{"formula": "Pr3Rb3P4S16", "sg": "P-1", "case": "chlorine atom occupying a sulfur lattice site (Cl_{S}), 2i site, fractional coordinates 0.27, 0.08, 0.7, growth regime where this defect forms most readily", "xc": "r²SCAN+rVV10 with HSE06 band edges", "formation energy with Fermi level in mid gap [eV]": 1.23}
{"formula": "AlInMgF6", "sg": "P312", "xc": "GW (G₀W₀@r²SCAN)", "calculated band gap [eV]": 7.3}
{"formula": "InAs (111)A grown on BaAl2O4 (0001)", "xc": "r²SCAN+rVV10", "work of separation [J/m²]": 0.993, "shortest distance across [Å]": 2.18, "interface dipole [eV]": 2.20}
{"formula": "Rh2RuYC", "sg": "P4/mmm", "xc": "PET-OMat-S (machine-learned potential)", "shear modulus (Hill average) [GPa]": 103.0, "Young's modulus (Hill average) [GPa]": 263.9, "elastic constant C11 [GPa]": 330.3, "elastic constant C12 [GPa]": 122.6, "elastic constant C13 [GPa]": 133.2, "elastic constant C33 [GPa]": 370.8}
{"formula": "ErPbCsBr6", "sg": "P312", "xc": "r²SCAN+rVV10", "electron mass (in the ab plane) [m_e]": 1.4, "electron mass (along c) [m_e]": 2.0}
{"formula": "CoLi2Cl4", "sg": "P2/m", "xc": "r²SCAN+U", "field gradient Vzz (Co) [×10²¹ V/m²]": 8.70, "field gradient's asymmetry (Co)": 0.25, "quadrupole coupling size (Co) [MHz]": 88.4, "highest NQR line (Co) [MHz]": 18.8}
{"formula": "Hg2CdSe3", "sg": "F222", "xc": "r²SCAN", "density [g/cm³]": 8.686, "mean distance to the nearest neighbour [Å]": 2.804, "mean distance from the Se site to its 6 nearest neighbours [Å]": 2.944}
{"formula": "Sr2IrCu3Sn4", "sg": "P-4m2", "xc": "r²SCAN", "colour CIELAB (L*)": 77, "colour CIELAB (a*)": 7, "colour CIELAB (b*)": 9, "colour CIELAB (C*)": 11}